r2SCAN with spin–orbit coupling predicts that In3AsS3 in Cm, No. 8 (remark: The undoped crystal's own electrons and holes change the coefficient by 10 μV/K or more up to 10¹⁹ per cm³ at 900 K, and the second set's often at heavier doping and lower temperature too. Those values hang on the gap, and on giving electrons and holes the same relaxation time. r2SCAN usually makes a gap too narrow. HSE06 gives these bands a gap of 1.25 eV) has a σ/τ in the direction of maximum conductivity at zero doping and T = 600 K of 0.0052 ×10¹⁸ per Ω m s, a σ/τ in the direction of maximum conductivity at zero doping and T = 900 K of 0.10 ×10¹⁸ per Ω m s, a second-largest eigenvalue of the σ/τ tensor at zero doping and 600 K of 0.0032 ×10¹⁸ per Ω m s, a second-largest eigenvalue of the σ/τ tensor at zero doping and 900 K of 0.064 ×10¹⁸ per Ω m s, a lowest principal conductivity over scattering time at 600 K without doping of 0.0023 ×10¹⁸ per Ω m s and a lowest principal conductivity over scattering time at 900 K without doping of 0.046 ×10¹⁸ per Ω m s. HSE06 with spin–orbit coupling gives Te in R-3, No. 148 a ratio of a-axis electrical conductivity to relaxation time at 600 K without doping of 0.018 ×10¹⁸ per Ω m s, a ratio of a-axis electrical conductivity to relaxation time at 900 K without doping of 0.43 ×10¹⁸ per Ω m s, an intrinsic c-axis conductivity normalised by the relaxation time τ at 600 K of 0.0063 ×10¹⁸ per Ω m s and an intrinsic c-axis conductivity normalised by the relaxation time τ at 900 K of 0.16 ×10¹⁸ per Ω m s. r2SCAN with spin–orbit coupling predicts that Ba5Bi2O2 in P4/mmm, No. 123 (remark: The undoped crystal's own electrons and holes change the coefficient by 10 μV/K or more up to 10¹⁸ per cm³ at 300 K, up to 10¹⁹ at 600 K and up to 10¹⁹ at 900 K, and the second set's often at heavier doping and lower temperature too. Those values hang on the gap, and on giving electrons and holes the same relaxation time. r2SCAN usually makes a gap too narrow. HSE06 gives these bands a gap of 0.16 eV) has a ratio of a-axis electrical conductivity to relaxation time at 300 K without doping of 0.31 ×10¹⁸ per Ω m s, a ratio of a-axis electrical conductivity to relaxation time at 900 K without doping of 2.1 ×10¹⁸ per Ω m s, an intrinsic c-axis conductivity normalised by the relaxation time τ at 300 K of 0.40 ×10¹⁸ per Ω m s, an intrinsic c-axis conductivity normalised by the relaxation time τ at 600 K of 1.5 ×10¹⁸ per Ω m s and an intrinsic c-axis conductivity normalised by the relaxation time τ at 900 K of 3.1 ×10¹⁸ per Ω m s. r2SCAN with spin–orbit coupling gives CuAl3As2Se2 in P-4m2, No. 115 (remark: The undoped crystal's own electrons and holes change the coefficient by 10 μV/K or more up to 10¹⁸ per cm³ at 900 K, and the second set's often at heavier doping and lower temperature too. Those values hang on the gap, and on giving electrons and holes the same relaxation time. r2SCAN usually makes a gap too narrow. HSE06 gives these bands a gap of 1.97 eV) an undoped conductivity σ divided by scattering time τ at 900 K of 0.0032 ×10¹⁸ per Ω m s. r2SCAN with spin–orbit coupling predicts that SrHg2Sn2 in C2/m (remark: The undoped crystal's own electrons and holes change the coefficient by 10 μV/K or more up to 10²¹ per cm³ at 300 K, up to 10²¹ at 600 K and up to 10²¹ at 900 K, and the second set's often at heavier doping and lower temperature too. Those values, of which some even have their sign reversed, hang on the overlap, and on giving electrons and holes the same relaxation time. r2SCAN can close a real gap) has an undoped conductivity σ divided by scattering time τ at 300 K of 140 ×10¹⁸ per Ω m s, an undoped conductivity σ divided by scattering time τ at 600 K of 140 ×10¹⁸ per Ω m s and an undoped conductivity σ divided by scattering time τ at 900 K of 140 ×10¹⁸ per Ω m s. HSE06 with spin–orbit coupling gives LiBa2Si3 in Fddd, No. 70 a ratio of a-axis electrical conductivity to relaxation time at 300 K without doping of 0.0059 ×10¹⁸ per Ω m s, a ratio of a-axis electrical conductivity to relaxation time at 600 K without doping of 0.34 ×10¹⁸ per Ω m s, a ratio of a-axis electrical conductivity to relaxation time at 900 K without doping of 1.5 ×10¹⁸ per Ω m s, a b-axis electrical conductivity per relaxation time σ/τ of the undoped material at 300 K of 0.0073 ×10¹⁸ per Ω m s, a b-axis electrical conductivity per relaxation time σ/τ of the undoped material at 600 K of 0.50 ×10¹⁸ per Ω m s and a b-axis electrical conductivity per relaxation time σ/τ of the undoped material at 900 K of 2.3 ×10¹⁸ per Ω m s. r2SCAN with spin–orbit coupling gives CdO in F-43m (remark: The undoped crystal's own electrons and holes change the coefficient by 10 μV/K or more up to 10¹⁹ per cm³ at 300 K, up to 10²⁰ at 600 K and up to 10²⁰ at 900 K, and the second set's often at heavier doping and lower temperature too. Those values, of which some even have their sign reversed, hang on the gap, and on giving electrons and holes the same relaxation time. r2SCAN usually makes a gap too narrow. HSE06 gives these bands a gap of 0.97 eV) an undoped conductivity σ divided by scattering time τ at 300 K of 0.45 ×10¹⁸ per Ω m s, an undoped conductivity σ divided by scattering time τ at 600 K of 1.6 ×10¹⁸ per Ω m s and an undoped conductivity σ divided by scattering time τ at 900 K of 3.4 ×10¹⁸ per Ω m s. r2SCAN with spin–orbit coupling gives Sr3As2 in Pnma (remark: The undoped crystal's own electrons and holes change the coefficient by 10 μV/K or more up to 10¹⁸ per cm³ at 900 K, and the second set's often at heavier doping and lower temperature too. Those values hang on the gap, and on giving electrons and holes the same relaxation time. r2SCAN usually makes a gap too narrow) an undoped conductivity σ divided by scattering time τ at 600 K of 2.7e-05 ×10¹⁸ per Ω m s and an undoped conductivity σ divided by scattering time τ at 900 K of 0.0027 ×10¹⁸ per Ω m s.